Compound, Space group, Theory, Average distance between Cu and its 2 nearest neighbours [Å], Average distance between Mg and its 2 nearest neighbours [Å]
MgCu3S2Te2, C2, GGA-PBEsol, 2.225, 2.411